Calculated properties

r2SCAN+rVV10 predicts that calcite CaCO3 has a self-trapping energy of the hole polaron of 0.89 eV and a hole polaron level above the VBM of 2.07 eV.
r2SCAN predicts that CrVO4-type VPO4 (Cmcm) has a D_calc of 3.77 g/cc, an energy relative to the most stable decomposition products of -54 meV atom⁻¹ and a cohesive energy of 5.79 eV atom⁻¹.